Computed values

compound & space group & method & remark & result \\
\hline
AgScO2 & P63/mmc & optB88-vdW & - & electron effective mass 0.60 m0 \\
SnO grown at 700 °C (anion share 1) with Na at a doping level of 10^19.5 cm⁻³ & - & VASP (PBEsol with hybrid band edges) & - & log10 of the hole concentration in cm⁻³ 19.35; acceptor level E$_A$ 0.0606 eV; decimal logarithm of the compensation charge density in cm⁻³ 16.19; chemical potential excess over saturation 0.0467 eV \\
ZnTe grown at 550 °C (anion share 0.5) with As at a doping level of 10^16.15 cm⁻³ & - & our DFT code (r2SCAN) & an upper limit & decimal logarithm of the compensation charge density in cm⁻³ 12 \\
Fe3Pt2Mn3 & P-4m2 & PET-OMat-S (machine-learned potential) & not the ground state & lowest zone-centre optic mode frequency (negative when imaginary) 91.62 cm^-1 \\